HSE run on MgNi2O4 [No. 88], (110) slab, outermost layer half a layer of Mg, subsurface O, from the bulk band edges finished: VBM depth below vacuum = 6.20 eV
BEEF-vdW run on AgAuCu4Ga2Te8 [Imm2] finished: density of states within about 0.4 eV of the Fermi energy = 0.477 states/eV per atom
r²SCAN run on HoNiAl2 [Cmcm] finished: EFG tensor eigenvalue Vzz for Ni = 2.96 ×10²¹ V/m², EFG asymmetry parameter η at the Ni site = 0.16, absolute value of the nuclear quadrupole coupling constant of nickel = 11.6 MHz, highest Ni NQR frequency = 5.82 MHz, EFG tensor eigenvalue Vzz for Al = 2.16 ×10²¹ V/m², EFG asymmetry parameter η at the Al site = 0.17
DFT-LDA run on LiAuH2 [R-3m], -1% uniaxial strain along [11-20] finished: volume = 9.7 Å³/atom
r²SCAN+rVV10 run on AgSnSb2Te4 [No. 10] finished: nearest-neighbour bond length d(Ag–Te) = 3.00 Å, nearest-neighbour bond length d(Sb–Te) = 3.07 Å, nearest-neighbour bond length d(Sn–Te) = 3.08 Å
HSE12s run on Ca2Pd3Sb [No. 194], (10-10) slab, 14.5 Å film finished: vacuum work function = 2.80 eV
r²SCAN run on PrNi2P2 [No. 139] finished: N_5d(EF) of Pr in states/(eV·Pr atom) = 0.33, N_3d(EF) of Ni in states/(eV·Ni atom) = 0.42, N_3p(EF) of P in states/(eV·P atom) = 0.20
r²SCAN+U run on Li2VO(P2O7) [No. 14] finished: bulk modulus K = 31 GPa